Computed values

compound & space group & functional & Cu 3d partial density of states at the Fermi level per eV per Cu atom & Au 5d partial density of states at the Fermi level per eV per Au atom \\
\hline
intermetallic CuAu & Pm-3m, No. 221 & r2SCAN & 0.11 & 0.078 \\